With DFT-r2SCAN, we obtain for Sb3GaN2As2 (space group Cmm2) a volume of the unit cell of 345.7 Å³, a number of atoms in the cell of 16 and a volume per atom of 21.60 Å³. Calculations on SrBiO3 (space group P21/c) with r²SCANh yield a volume of the unit cell (Z = 4) of 306.8 Å³.